Calculated properties

According to optB86b-vdW, ZnIn2Se3S [#38] has a magnetic moment of 0.00 μB per formula unit. At the optB88-vdW level, Cr2Ga2Se5S [#8] (remark: another spin order may be lower) shows a magnetic moment of 6.0 μB per formula unit. According to r2SCAN+rVV10, Ti5Sn2N3 [R-3m] has a magnetic moment of 0.00 μB per formula unit. According to r²SCAN, DyZnGa [P63/mmc] (remark: 4f moments left out) has a magnetic moment of 0.00 μB per formula unit. According to r²SCAN, Ca6Co9Ni4Pb [#140] (remark: the magnetic order is undecided) has a magnetic moment of 17.22 μB per formula unit. At the PBE+U level, V2TlO4 [#62] (remark: another spin order may be lower) shows a magnetic moment of 3.00 μB per formula unit. At the r²SCAN level, LaCuCdAs2 [#156] shows a magnetic moment of 0.00 μB per formula unit. At the r²SCAN level, PtCoAl [#62] (remark: another spin order may be lower) shows a magnetic moment of 1.69 μB per formula unit. At the r²SCAN level, ScMn2Sb2 [P-3m1] shows a magnetic moment of 0.00 μB per formula unit. According to r2SCAN+rVV10, Ba2NiGa [#160] has a magnetic moment of 0.00 μB per formula unit. At the r²SCAN level, BaCdPuO5 [C2/c] shows a magnetic moment of 0.00 μB per formula unit. At the r²SCAN level, Cs4SiTe4 [#218] shows a magnetic moment of 0.00 μB per formula unit.